Within DFT-r2SCAN, a neutral Mg vacancy in orthorhombic Rh3MgB (Amm2) (30-atom supercell, referenced to the pure elements) is found to have a formation enthalpy of 2.3 eV.